Computed values

- Na6O5PI in F-43m, No. 216: r²SCAN EFG tensor eigenvalue V_zz for Na 2.33 ×10²¹ V/m², EFG asymmetry (Na) 0.22, magnitude of e²qQ/h at the Na site 5.87 MHz, highest ν_NQR(Na) 2.96 MHz, EFG tensor eigenvalue V_zz for P 0.00 ×10²¹ V/m², EFG tensor eigenvalue V_zz for I 0.00 ×10²¹ V/m²
- Zn3CdO4 in Cm, No. 8, on the lattice of MgZn3O4: GGA-PBEsol m_e* 0.09 m_e